Computed values

r2SCAN+rVV10 predicts that monoclinic YSb₃S₆ (space group No. 11) has a volume of the unit cell of 472.2 Å³ and a number of formula units Z of 2.

PBEsol0+SOC gives monoclinic Mg₂Si₂PSb₃ (space group No. 5) a unit cell volume of 428.7 Å³ and a number of atoms in the cell of 16.

N12 predicts that orthorhombic Zr₂PtPd (space group No. 31) has a cell volume of 149.2 Å³ and a number of formula units Z of 2.

LDA predicts that hexagonal KCo₂Ga₉ (space group No. 191) has a cell volume (Z = 1) of 198.1 Å³.

PBEsol gives monoclinic SrSbO₃ (space group No. 12) a cell volume of 285.3 Å³ and a number of formula units Z of 4.

MACE-MPA-0 (machine-learned potential) predicts that hexagonal InNi₅ (space group No. 189) has a cell volume (Z = 1) of 74.38 Å³ and a volume per atom of 12.40 Å³.

SevenNet-l3i5 (machine-learned potential) predicts that triclinic NbV₃Au₂ (space group No. 2) has a volume of the unit cell (Z = 2) of 189.2 Å³ and a volume per atom of 15.77 Å³.

r²SCAN predicts that tetragonal Sc₅Mo₂ (space group No. 139) has a cell volume (Z = 2) of 307.2 Å³ and a volume per atom of 21.94 Å³.

r²SCAN predicts that tetragonal BaNi₂Al₂ (space group No. 129) has a unit cell volume (10 atoms) of 203.4 Å³.

MACE-MPA-0 (machine-learned potential) gives cubic Ti₃Ru (space group No. 225) a volume of the conventional unit cell of 249.8 Å³ and a number of formula units Z of 4.

PBEsol predicts that rhombohedral Sc₄Ag₂ZnGa (space group No. 166) has a volume of the unit cell (hexagonal axes) of 452.3 Å³ and a number of atoms in the cell of 24.

r²SCAN gives Sc15CrC8 (space group P3m1) a cell volume V of 424.1 Å³ and a number of atoms in the cell of 24.

WC gives cubic LiBC₄N₄ (space group No. 215) a volume of the unit cell (Z = 1) of 170.5 Å³.

r²SCAN gives Hf4N3 (space group C2/m) a unit cell volume of 184.9 Å³ and a number of formula units Z of 2.

r²SCAN gives tetragonal URuGa₅ (space group No. 123) (remark: not the ground state; doubtful) a cell volume V (Z = 1) of 126.9 Å³.

PBE gives cubic NaLiO (space group No. 216) a volume of the conventional unit cell of 141.2 Å³, a number of atoms in the cell of 12 and a volume per atom of 11.76 Å³.